DFT results

| compound | method | remark | Allen-Feldman thermal conductivity at 300 K [W/(m K)] | thermal diffusivity at 300 K [mm²/s] |
|---|---|---|---|---|
| a-Si-Al-O-N (cation ratio Si:Al = 58:42, N/(N+O) = 0.47) | r2SCAN+rVV10 | a learned potential made the glass; this method failed its lab check; its conductivities tend to be low | 1.32 | 0.611 |